First-principles data

Sc4Hf3O12 [P-1] was studied in r2SCAN shifted to the HSE06 gap, where its zero-frequency electronic refractive index equals 2.03, its ε∞ equals 4.12, its index of refraction at 589 nm equals 2.06, its optical anisotropy Δn in the long-wavelength limit equals 0.029, its double refraction for 589 nm light equals 0.031 and its V-number equals 45. Within DFT-r2SCAN, Nb2Mn5AlB2 [P4/mbm] is found to have a shortest Mn–B distance of 2.14 angstrom, a shortest Nb–B distance of 2.51 angstrom and a shortest Mn–Al distance of 2.55 angstrom. Sr2In3Ga [Cm] was studied in DFT-r2SCAN, where its EFG tensor eigenvalue Vzz for Ga equals -1.40 ×10²¹ V/m², its EFG asymmetry parameter η at the Ga site equals 0.34, its magnitude of e²qQ/h at the Ga site equals 5.78 MHz and its highest NQR transition frequency for Ga equals 2.94 MHz. Within DFT-r2SCAN, Pd8Al17Si4 [I41/a] is found to have a mean atoms-in-molecules (AIM) basin volume for Pd of 28.4 Å3, a mean atoms-in-molecules (AIM) basin volume for Al of 8.6 Å3 and a mean atoms-in-molecules (AIM) basin volume for Si of 17.6 Å3.